Computed values

Within HSE06 + SOC, the tantalum antimonide TaSb₂ (space group C2/m) is found to have a n_i at room temperature of 1.4e+20 per cm³, a n_i at 600 K of 1.8e+20 per cm³ and a n_i at 900 K of 2.4e+20 per cm³.
Hg₂CdTeSe₂ (space group Cmc2₁) was studied in r2SCAN + SOC (remark: The undoped crystal's own electrons and holes change the coefficient by 10 μV/K or more up to 10¹⁹ per cm³ at 300 K, up to 10²⁰ at 600 K and up to 10²⁰ at 900 K, and the second set's often at heavier doping and lower temperature too. Those values, of which some even have their sign reversed, hang on the gap, and on giving electrons and holes the same relaxation time. r2SCAN usually makes a gap too narrow. HSE06 gives these bands a gap of 0.29 eV), where its n_i at room temperature equals 6.7e+17 per cm³, its n_i at 600 K equals 3e+18 per cm³ and its n_i at 900 K equals 7.3e+18 per cm³.